{"formula": "Ca3(PO4)2", "sg": "R-3m", "case": "(0001) surface, atoms: as cut", "xc": "r2SCAN+rVV10", "surface semilocal ionization energy [eV]": 3.62, "CBM depth below vacuum (semi-local functional) [eV]": -2.71}
{"formula": "TiNb2MoO10", "sg": "P21", "case": "(001) surface", "xc": "r2SCAN+rVV10", "surface semilocal ionization energy [eV]": 8.32, "CBM depth below vacuum (semi-local functional) [eV]": 6.58}
{"formula": "triclinic PbMgGa2O4(OH)4 (100)", "sg": "P-1", "xc": "r2SCAN+rVV10", "surface semilocal ionization energy [eV]": 7.57, "CBM depth below vacuum (semi-local functional) [eV]": 5.09}
{"formula": "MgGeTeO6", "sg": "P-31c", "case": "(11-20) surface", "xc": "r2SCAN+rVV10", "surface semilocal ionization energy [eV]": 8.80, "CBM depth below vacuum (semi-local functional) [eV]": 5.25}
{"formula": "rhombohedral Bi2Te3", "sg": "R-3m", "case": "(0001) surface", "lab value": "Bi2Te3 (R-3m): surface ionisation energy 5.3 eV (photoemission threshold), surface electron affinity 5.2 eV", "xc": "r2SCAN", "surface semilocal ionization energy [eV]": 5.37, "CBM depth below vacuum (semi-local functional) [eV]": 4.49}